First-principles data

Formula, Space group, Method, Remark, Result
Ag₂Ca₃Ga, P4/mmm, DFT-HSE06, -, conventional cell volume (Z = 1) 155.2 Å³
PSc₂Se, P4/mmm, rev-vdW-DF2, -, conventional cell volume 76.69 Å³; number of formula units Z 1
InNiTm, P6̄2m, DFT-r2SCAN, -, conventional cell volume (Z = 3) 173.0 Å³
KTaO3, R-3, BLYP, -, conventional cell volume (hexagonal axes) 486.0 Å³; number of atoms in the cell 30; volume per atom 16.20 Å³
IrNiW₂, P4/mmm, DFT-PBEsol, -, conventional cell volume 55.55 Å³; number of atoms in the cell 4; volume per atom 13.89 Å³
Dy₃Ni₄Si₄, Immm, DFT-r2SCAN, -, conventional cell volume 360.8 Å³; number of formula units Z 2
indium suboxide, P3̄m1, BLYP, doubtful: it relaxed to a cell whose proportions differ from the given one's by over 8%, conventional cell volume (3 atoms) 94.96 Å³; volume per atom 31.65 Å³
Mg₂NiZn₂, Ibam, DFT-r2SCAN, -, conventional cell volume (20 atoms) 322.6 Å³; volume per atom 16.13 Å³
B₂Rh₃Zr, P6/mmm, DFT-PBE, -, conventional cell volume 76.53 Å³; number of atoms in the cell 6
TaV₂, P3̄m1, DFT-r2SCAN, -, conventional cell volume 44.92 Å³; number of formula units Z 1
rock-salt lanthanum monotelluride, Fm3̄m, SevenNet-l3i5 (machine-learned potential), -, conventional cell volume 273.6 Å³; number of formula units Z 4
ZrHf2Ta2N5, Imm2, DFT-PBE, -, conventional cell volume (Z = 2) 228.1 Å³